DFT results

monoclinic C7H5CdN3S2 (space group P21/c) | r2SCAN+rVV10 | energy above hull 251 meV/atom | cohesive energy 4.85 eV/atom | density 2.18 g/cm³
orthorhombic Mn3Ir5 (space group Cmmm) | DFT (r2SCAN) | energy of formation -0.33 eV/atom
Cr5Al (space group C2/m) | hybrid DFT (HSE06) | volume 11.6 Å³/atom
orthorhombic YSc2In (space group Immm) | DFT (r2SCAN) | plasma frequency 2.99 eV | rms Fermi velocity 3.11 ×10⁵ m/s | resistivity times mean free path 18.1 ×10⁻¹⁶ Ω m² | lowest plasma frequency 2.42 eV | highest plasma frequency 3.25 eV | resistivity times mean free path along best axis 15.2 ×10⁻¹⁶ Ω m²
rhombohedral Hf2CN (space group R-3m) | DFT (r2SCAN) | plasma frequency 6.78 eV | rms Fermi velocity 9.70 ×10⁵ m/s | resistivity times mean free path 10.8 ×10⁻¹⁶ Ω m² | lowest plasma frequency 6.60 eV | highest plasma frequency 6.86 eV | resistivity times mean free path along best axis 10.6 ×10⁻¹⁶ Ω m²
amorphous TiHfAlOx (Ti:Hf:Al = 50:33:17) | r2SCAN+rVV10 (remark: a learned potential made the glass; this method failed its lab check; its conductivities tend to be low) | Allen-Feldman thermal conductivity (100 K) 0.430 W/(m K) | Allen-Feldman thermal conductivity (150 K) 0.647 W/(m K) | Allen-Feldman thermal conductivity (200 K) 0.814 W/(m K) | Allen-Feldman thermal conductivity (250 K) 0.937 W/(m K) | Allen-Feldman thermal conductivity (400 K) 1.14 W/(m K) | Allen-Feldman thermal conductivity (500 K) 1.20 W/(m K)
CsRb2Bi2Br9 (space group P-3m1) | hybrid DFT (HSE06) | computed least direct gap 3.11 eV | computed band gap with spin-orbit coupling 2.19 eV | computed least direct gap with spin-orbit coupling 2.37 eV
monoclinic cobalt monogermanide, calculated at 600 K | DFT (r2SCAN) | frequency below which heat is carried (50%) 67 cm-1 | frequency below which heat is carried (90%) 203 cm-1
CrVO4-type indium phosphate, vacant In site (Va_In) | r2SCAN with HSE06 band edges (remark: further charges may be stable) | zero phonon line (electron capture at charge -2) 1.50 eV | relaxation energy (electron capture at charge -2) 1.50 eV | mean phonon energy (electron capture at charge -2) 98 meV | lower bound on the Huang Rhys factor (electron capture at charge -2) 15.3 | classical barrier to nonradiative capture (electron capture at charge -2) 0.00 eV
tetragonal CsTaN2 (space group I-42d) | DFT (r2SCAN) | energy above hull 0.0 meV/atom | cohesive energy 5.68 eV/atom | density 6.66 g/cm³ | formation energy with spin-orbit coupling -1.125 eV/atom
monoclinic Ti4Ni2In5 (space group P2/m) | DFT (r2SCAN) | volume 18.0 Å³/atom
Mg3Au4Al (space group P4/mmm) | DFT-PBEsol | lowest optical phonon at the zone centre (negative if imaginary) 42.37 cm⁻¹ | resistivity from phonons at 300 K (in the basal plane) 8.119 μΩ cm | resistivity from phonons at 300 K (along c) 10.40 μΩ cm | electron-phonon coupling constant λ 0.499 | electrons' mean free path at 300 K 11.98 nm